According to r²SCAN, Rh1 Sm4 Sn4 (space group C2/m) has a volume of the conventional unit cell (36 atoms) of 963.7 Å³. At the r²SCAN level, S2 Se1 Si1 Y4 (space group P2/m) shows a volume of the conventional unit cell of 183.6 Å³ and a number of formula units Z of 1. At the HSE level, Co2 Ge2 La1 Si4 Y1 (space group Amm2) shows a volume of the conventional unit cell of 329.8 Å³ and a number of formula units Z of 2. At the r²SCAN level, P3 Pt6 Rh2 (space group I4₁md) shows a volume of the conventional unit cell (Z = 4) of 658.7 Å³.